{"formula": "SrAl2Ge2", "sg": "P-3m1, No. 164", "xc": "r²SCAN", "mean CLTE (1000 K) [ppm/K]": 12.7}
{"formula": "Ag2MgSnS4", "sg": "I-4", "xc": "r²SCAN", "mean CLTE (100 K) [ppm/K]": 1.1, "mean CLTE (200 K) [ppm/K]": 4.6, "mean CLTE (300 K) [ppm/K]": 5.7, "mean CLTE (400 K) [ppm/K]": 6.2, "mean CLTE (500 K) [ppm/K]": 6.5, "mean CLTE (700 K) [ppm/K]": 6.7}
{"formula": "Heusler Co2MnSi", "sg": "Fm-3m", "xc": "r²SCAN", "mean CLTE (100 K) [ppm/K]": 3.4, "mean CLTE (200 K) [ppm/K]": 7.0, "mean CLTE (300 K) [ppm/K]": 8.2, "mean CLTE (400 K) [ppm/K]": 8.8, "mean CLTE (500 K) [ppm/K]": 9.0, "mean CLTE (700 K) [ppm/K]": 9.3}
{"formula": "B20 MnSi", "xc": "r²SCAN", "mean CLTE (1000 K) [ppm/K]": 10.6, "mean CLTE (1300 K) [ppm/K]": 10.6}
{"formula": "ordered In0.5Ga0.5Sb", "sg": "I-42d, No. 122", "xc": "r²SCAN+rVV10", "mean CLTE (1000 K) [ppm/K]": 6.7, "mean CLTE (1300 K) [ppm/K]": 6.7}